Computed values

crystal & symmetry & system & method & result \\
\hline
In2AsP & P-4m2 & P on In's site & r²SCAN+rVV10 with HSE06 band edges & zero-phonon transition energy for hole capture by the q = +1 defect 0.63 eV; Franck–Condon relaxation energy on hole trapping by the +1 charge state 0.20 eV; mean phonon energy Eph for capture of a hole by the +1 charge state 23 meV; lower bound on the electron–phonon coupling strength (Huang–Rhys S) for hole capture at defect charge +1 8.6; classical energy barrier for hole capture by multiphonon emission at charge +1 0.24 eV; PL band maximum ħω_max for radiative capture of a VBM hole in charge state +1 0.43 eV \\
SrSc2S3 & P-3m1 & - & r²SCAN & unscreened Drude plasma energy 3.22 eV; lowest bare plasma energy over all polarisations 1.46 eV; lowest plasmon frequency 2.28 eV; photon-energy span of the clear window above the plasmon 1.78 eV; −ε′/ε″ (633 nm) 1.7; absorptance averaged over the solar spectrum in the opaque limit 44 % \\